derived from HSE06, and from the study of self-trapping (r²SCAN, with the carrier's self-interaction removed), with any spin-orbit correction predicts that HgCaRb2F6 (R3) has a calculated self-trapped electron level above the VBM (any SOC correction included in the gap) of 1.53 eV.